Computed values

Q: What does r2SCAN give for NiAs-type MgSe (P63/mmc)?
A: The binding energy of a hydrogen-like donor is 29.1 meV, the orbital radius of a hydrogen-like donor is 16.8 Å and the static permittivity that screens a point charge is 14.6.